formula & space group & theory & result \\
\hline
orthorhombic Li₂Mg₂S₃ & Imm2 & r2SCAN meta-GGA & volume of the conventional unit cell 280.7 Å³; number of formula units Z 2 \\
tetragonal magnesium germanium phosphide (MgGeP₂) & I4̄2d & DFT (PBEsol) & unit cell volume (Z = 4) 350.6 Å³ \\
rhombohedral BaO₁₁P₂Ta₂ & R3̄c & HSE06 hybrid DFT & volume of the conventional unit cell (hexagonal axes) 1356 Å³; number of formula units Z 6 \\
monoclinic ordered PbSe₀.₅Te₀.₅ & Cm & GFN1-xTB (tight binding) & cell volume 671.5 Å³; number of atoms in the cell 24; volume per atom 27.98 Å³ \\
cubic cesium nickel chloride (CsNiCl₃) & Pm3̄m & r²SCAN+U & unit-cell volume (Z = 1) 121.4 Å³ \\
rhombohedral C₉Mo₂Ta₂Zr₆ & R3̄m & r2SCAN meta-GGA & unit-cell volume (hexagonal axes, 57 atoms) 712.5 Å³ \\
orthorhombic AgAlSc & Amm2 & r2SCAN meta-GGA & conventional cell volume 112.8 Å³; number of atoms in the cell 6 \\
tetragonal Ba₄Ge₄Mg₃Zn & I4̄2m & DFT (PBEsol) & cell volume 650.3 Å³; number of atoms in the cell 24 \\
monoclinic Fe₃Na₂O₆ & C2/m & r²SCAN+U & unit cell volume (Z = 2) 252.6 Å³ \\
rhombohedral Al₃Ga₂In₂Sb₇ & R3m & PET-OMat-S (machine-learned potential) & unit cell volume (hexagonal axes) 1341 Å³; number of atoms in the cell 42; volume per atom 31.93 Å³ \\
SrCaTi2O6 & I-42m & SevenNet-0 (machine-learned potential) & volume of the unit cell 237.6 Å³; number of atoms in the cell 20 \\
orthorhombic GaInS₃ & Cmc2₁ & HSE06+D3(BJ) & unit-cell volume 429.5 Å³; number of atoms in the cell 20; volume per atom 21.47 Å³ \\
tetragonal Al₆CoPt₄Rh & I4/mmm & BEEF-vdW & conventional cell volume 343.0 Å³; number of formula units Z 2 \\
Li2ReCl6 & R-3 & rVV10 & unit cell volume (hexagonal axes) 577.0 Å³; number of atoms in the cell 27 \\
trigonal Hg₂Se₃Zn & P3m1 & r2SCAN meta-GGA & volume of the unit cell 163.5 Å³; number of atoms in the cell 6 \\
cubic cadmium phosphide (Cd₃P₂) & Pn3̄m & DFT (PBEsol) & unit cell volume 232.3 Å³; number of formula units Z 2; volume per atom 23.23 Å³ \\
TaW4Mo5 & P4/mmm & r2SCAN meta-GGA & volume of the conventional unit cell (10 atoms) 159.5 Å³ \\
tetragonal ordered Mg₀.₅Zn₀.₅O & P4̄m2 & PET-MAD-S 1.6 (machine-learned potential) & volume of the unit cell (4 atoms) 47.27 Å³ \\
Ni12Al4C & P4/mmm & DFT (PBE) & unit-cell volume 188.7 Å³; number of formula units Z 1 \\
MoCd8As15 & P1 & r²SCAN+rVV10 & volume of the conventional unit cell 591.4 Å³; number of atoms in the cell 24 \\
tetragonal AuFe₂Y₃ & P4/mmm & PET-OMat-S (machine-learned potential) & unit cell volume 127.8 Å³; number of atoms in the cell 6 \\
monoclinic As₄Ca₃In₂ & C2/m & DFT (PBEsol) & volume of the conventional unit cell (Z = 2) 488.8 Å³ \\
rhombohedral AsMgO₃ & R3̄ & DFT-LDA & unit cell volume (hexagonal axes) 312.3 Å³; number of atoms in the cell 30 \\
rhombohedral Co₄Si₃Zn & R3 & r2SCAN meta-GGA & cell volume V (hexagonal axes) 263.8 Å³; number of atoms in the cell 24 \\